First-principles data

Formula, Space group, Method, Result
Si5Ge, No. 156, PET-OMat-S (machine-learned potential), unit cell volume (Z = 1) 125.3 Å³
NaSrHfTaO6, No. 4, DFT-HSE06, unit cell volume 256.6 Å³; number of atoms in the cell 20; volume per atom 12.83 Å³
Sc2InYN4, No. 65, DFT (LDA), unit cell volume 192.5 Å³; number of atoms in the cell 16; volume per atom 12.03 Å³
RhTe2, No. 205, PET-OMAD-S (machine-learned potential), volume of the conventional unit cell 268.2 Å³; number of formula units Z 4; volume per atom 22.35 Å³
PtIr3Ge2, No. 187, PET-OMat-S (machine-learned potential), unit cell volume (Z = 1) 89.94 Å³
Ba4Sb2Te, No. 62, r2SCAN+rVV10, cell volume 1243 Å³; number of atoms in the cell 28; volume per atom 44.39 Å³
CrHf4N5, No. 166, DFT-r2SCAN, "unit cell volume (hexagonal axes, Z = 3) 331.5 Å³; volume per atom 11.05 Å³"
HfFePtSi2, No. 119, DFT-r2SCAN, volume of the unit cell (Z = 2) 144.8 Å³
TiNiSi4, No. 12, DFT-r2SCAN, unit cell volume (12 atoms) 175.3 Å³
L12 AuCu3, No. 221, DFT-PBE, unit cell volume (Z = 1) 54.10 Å³; volume per atom 13.52 Å³
ordered GaP0.5Sb0.5, No. 31, MACE-MPA-0 (machine-learned potential), volume of the unit cell (8 atoms) 201.2 Å³
Al2CrTe4, No. 164, r2SCAN+rVV10, volume of the conventional unit cell 209.8 Å³; number of formula units Z 1
TaNb3As2Sb2, Cm, DFT-PBEsol, unit cell volume (16 atoms) 302.3 Å³
rock-salt CaTe, Fm-3m, DFT-HSE06, unit cell volume (8 atoms) 259.8 Å³
LaZr2Ir2, No. 139, DFT-r2SCAN, unit cell volume (Z = 2) 228.3 Å³; volume per atom 22.83 Å³
BaZnAl3, I4mm, DFT (LDA), cell volume 214.4 Å³; number of atoms in the cell 10; volume per atom 21.44 Å³
Sr2PbCl6, P42/mnm, r2SCAN+rVV10, volume of the unit cell (Z = 2) 593.8 Å³
Zr4CO3, No. 221, DFT-HSE06, unit-cell volume (Z = 1) 96.24 Å³
Lu2BiSbO6, No. 146, DFT-r2SCAN, "cell volume V (hexagonal axes, Z = 3) 501.2 Å³"
TcGaAl, No. 153, r2SCAN+rVV10, volume of the conventional unit cell 127.4 Å³; number of formula units Z 3
CuBeSe2, No. 122, DFT-r2SCAN, unit-cell volume (Z = 4) 298.9 Å³
HfTiSi2, Pmn21, PET-MAD-S 1.6 (machine-learned potential), volume of the conventional unit cell (8 atoms) 127.0 Å³
Tl2MgCdF6, No. 123, DFT-HSE06, volume of the conventional unit cell 158.4 Å³; number of formula units Z 1; volume per atom 15.84 Å³
Zr2CBi2, No. 166, r2SCAN+rVV10, volume of the unit cell (hexagonal axes) 339.4 Å³; number of formula units Z 3